DFT results

Compound, Space group, Functional, Remark, Result
Cd2PbS2Se, P1, HSE06, -, volume of the unit cell (12 atoms) 297.6 Å³; volume per atom 24.80 Å³
IrCuIn4, P4/mmm, r2SCAN+rVV10, -, volume of the unit cell 125.7 Å³; number of formula units Z 1; volume per atom 20.95 Å³
Ca8AgPd3, P422, r2SCAN+D3(BJ)-ATM, -, volume of the unit cell (12 atoms) 334.6 Å³
Ru2CoNi, P2/m, PET-OMat-S (machine-learned potential), -, volume of the unit cell (Z = 1) 51.22 Å³; volume per atom 12.80 Å³
Rb2CaCl4, I4/mmm, r2SCAN+rVV10, -, volume of the unit cell 456.8 Å³; number of atoms in the cell 14
Au2TeS, Cmc2_1, PET-MAD-S 1.6 (machine-learned potential), -, volume of the unit cell 407.5 Å³; number of formula units Z 4
α-cristobalite SiO2, -, PBEsol, -, volume of the unit cell 179.2 Å³; number of formula units Z 4
NiO, P4_2/mnm, PBE, -, volume of the unit cell 95.39 Å³; number of formula units Z 4
In5Sn, R32, r2SCAN, -, "volume of the unit cell (hexagonal axes, 18 atoms) 479.0 Å³"
rock-salt SnAs, Fm-3m, PET-OMat-S (machine-learned potential), -, volume of the unit cell 194.8 Å³; number of formula units Z 4
MgS, P6_3mc, PBEsol, -, volume of the unit cell 270.3 Å³; number of formula units Z 6
CrFe4Ni, F-43m, PET-OMat-S (machine-learned potential), -, volume of the unit cell (Z = 4) 280.9 Å³
Ga2AlAs3, I-4m2, GFN1-xTB (tight binding), -, volume of the unit cell (12 atoms) 278.6 Å³
RbCoCr2O8, P-1, r2SCAN+U, -, volume of the unit cell 174.5 Å³; number of formula units Z 1; volume per atom 14.54 Å³
Ti3GeO8, P3m1, GFN1-xTB (tight binding), -, volume of the unit cell (12 atoms) 251.8 Å³; volume per atom 20.98 Å³
NiAuPb2, P-3m1, PET-OMat-S (machine-learned potential), -, volume of the unit cell (Z = 1) 89.87 Å³; volume per atom 22.47 Å³
RuPdGa2, P4/mmm, r2SCAN+SOC, -, volume of the unit cell (4 atoms) 55.70 Å³; volume per atom 13.93 Å³
anti-CdCl2-type Cs2O, -, LDA, -, "volume of the unit cell (hexagonal axes, Z = 3) 275.6 Å³; volume per atom 30.62 Å³"
Mg5ZnS2Se2Te2, P1, PET-MAD-S 1.6 (machine-learned potential), -, volume of the unit cell (Z = 1) 318.5 Å³
Cs2Ga2As2O, C2/m, PBEsol+D3, -, volume of the unit cell (14 atoms) 358.2 Å³
MnCrNbO6, P4_2nm, r2SCAN, -, volume of the unit cell (Z = 2) 184.9 Å³
KAlSe2, I4/mcm, MACE-MPA-0 (machine-learned potential), -, volume of the unit cell (16 atoms) 434.0 Å³
Cu3Ag3Sn2, P4mm, PBE, -, volume of the unit cell (8 atoms) 139.1 Å³; volume per atom 17.39 Å³
Al7N5As2, R3m, MACE-MPA-0 (machine-learned potential), -, "volume of the unit cell (hexagonal axes, 42 atoms) 578.7 Å³"
Ga4PSb3, Pmm2, r2SCAN, -, volume of the unit cell (8 atoms) 211.8 Å³
NiSi, F-43m, PBE, -, volume of the unit cell 136.5 Å³; number of formula units Z 4
In2F, P-3m1, PET-MAD-S 1.6 (machine-learned potential), -, volume of the unit cell 61.95 Å³; number of formula units Z 1
Cu2Si, Immm, r2SCAN, -, volume of the unit cell (6 atoms) 71.58 Å³
CsCl-type ZnLa, Pm-3m, rev-vdW-DF2, -, volume of the unit cell (2 atoms) 51.90 Å³
Mn6Zn2CN, Fm-3m, PBEsol, doubtful: two programs disagree under PBEsol, volume of the unit cell 421.5 Å³; number of formula units Z 4
Ni3Ge2Si3As6, I-43m, PBE, -, volume of the unit cell 1017 Å³; number of atoms in the cell 56
Rh2Si, Pnma, r2SCAN, -, volume of the unit cell 157.6 Å³; number of formula units Z 4